Simulation summary

Calculations on antifluorite Rb2O [Fm-3m] with r²SCAN yield a unit-cell volume (Z = 4) of 308.7 Å³.
Calculations on In4N3As [Pm] with PET-OMat-S (machine-learned potential) yield a unit-cell volume (8 atoms) of 151.4 Å³.
With r²SCAN, we obtain for cubic CoGaSn [F-43m, no. 216] a unit-cell volume of 203.0 Å³ and a number of formula units Z of 4.
With GGA-PBE, we obtain for tetragonal EuGa3Al [I4mm, no. 107] a unit-cell volume of 209.1 Å³ and a number of formula units Z of 2.
With PET-OMat-S (machine-learned potential), we obtain for cubic BaLu2O4 [Fd-3m, no. 227] a unit-cell volume (Z = 8) of 947.2 Å³.
With HSE, we obtain for scheelite-type BaMoO4 [I4_1/a, no. 88] a unit-cell volume of 404.9 Å³ and a number of formula units Z of 4.
With r²SCAN, we obtain for tetragonal Ni2Be [I4/mmm, no. 139] a unit-cell volume of 55.50 Å³, a number of atoms in the cell of 6 and a volume per atom of 9.250 Å³.
Calculations on orthorhombic Cd3Hg2Te5 [Imm2, no. 44] with Stillinger-Weber (force field) yield a unit-cell volume of 677.3 Å³ and a number of atoms in the cell of 20.
Calculations on cubic K2CaPbCl6 [Fm-3m, no. 225] with GGA-PBEsol yield a unit-cell volume (Z = 4) of 1303 Å³.
Calculations on monoclinic Nb3VAs4Te4 [C2, no. 5] with PET-OMat-S (machine-learned potential) yield a unit-cell volume (Z = 2) of 495.2 Å³.
Calculations on rhombohedral TiNb2WC4 [R3m, no. 160] with HSE12s yield a unit-cell volume (hexagonal axes) of 251.7 Å³ and a number of formula units Z of 3.
Calculations on tetragonal Ti2HfIr2CoGa2 [P-4m2, no. 115] with PET-OMat-S (machine-learned potential) yield a unit-cell volume (Z = 1) of 121.8 Å³.
Calculations on Pb2SnTiO6 [Imm2] with MACE-MPA-0 (machine-learned potential) yield a unit-cell volume of 272.7 Å³ and a number of formula units Z of 2.
With vdW-DF, we obtain for monoclinic NbWIr2O8 [Pm, no. 6] a unit-cell volume (Z = 1) of 141.3 Å³.
With GGA-PBEsol, we obtain for tetragonal YNi2SiP [I4mm, no. 107] a unit-cell volume of 140.3 Å³ and a number of atoms in the cell of 10.
With PET-OMat-S (machine-learned potential), we obtain for trigonal ZnSiP2 [P3m1, no. 156] a unit-cell volume (4 atoms) of 78.30 Å³.
Calculations on hexagonal AcAuZn [P6_3/mmc, no. 194] with r²SCAN yield a unit-cell volume (6 atoms) of 152.7 Å³.
Calculations on orthorhombic WAu5 [Cmmm, no. 65] with GGA-PBEsol yield a unit-cell volume of 201.0 Å³ and a number of formula units Z of 2.
With rev-vdW-DF2, we obtain for trigonal Ti3SSe3Te2 [P3m1, no. 156] a unit-cell volume (9 atoms) of 205.3 Å³ and a volume per atom of 22.81 Å³.
Calculations on NaCd3 [Fm-3m] with r²SCAN+D4 yield a unit-cell volume (Z = 4) of 346.4 Å³ and a volume per atom of 21.65 Å³.
With r²SCAN, we obtain for zinc-blende GeC [F-43m] a unit-cell volume (8 atoms) of 95.28 Å³.
Calculations on Au2PdSn [Fm-3m] with DFT-LDA yield a unit-cell volume of 273.5 Å³ and a number of atoms in the cell of 16.
With DFT-LDA, we obtain for tetragonal Ca2PtGaN [P4/mmm, no. 123] a unit-cell volume (5 atoms) of 90.09 Å³.
With r²SCAN, we obtain for tetragonal CdSb2 [I4_122, no. 98] a unit-cell volume (Z = 4) of 385.3 Å³ and a volume per atom of 32.11 Å³.
With GGA-PBEsol, we obtain for rhombohedral Pb2SSe [R-3m, no. 166] a unit-cell volume (hexagonal axes) of 323.5 Å³ and a number of formula units Z of 3.
With r²SCAN, we obtain for rhombohedral VMnNi2Sb2 [R3m, no. 160] a unit-cell volume (hexagonal axes) of 304.9 Å³ and a number of atoms in the cell of 18.
With r²SCAN, we obtain for tetragonal Sc2InYN4 [P4mm, no. 99] a unit-cell volume (Z = 1) of 101.2 Å³.
Calculations on monoclinic Sb2SSe2 [C2/m, no. 12] with PET-MAD-S 1.6+D3(BJ) (machine-learned potential) yield a unit-cell volume of 259.6 Å³ and a number of formula units Z of 2.
With GGA-PBEsol, we obtain for LaCoAl [C2/m] a unit-cell volume (Z = 4) of 233.0 Å³ and a volume per atom of 19.42 Å³.
With MACE-MPA-0 (machine-learned potential), we obtain for trigonal Ga6N3P2As [P3m1, no. 156] a unit-cell volume (Z = 1) of 198.0 Å³.
With PET-MAD-S 1.6 (machine-learned potential), we obtain for orthorhombic La4Se3O4 [Amm2, no. 38] a unit-cell volume of 460.9 Å³ and a number of formula units Z of 2.
Calculations on TaNbP2 [Pmm2] with PET-OMAD-S (machine-learned potential) yield a unit-cell volume of 61.95 Å³ and a number of atoms in the cell of 4.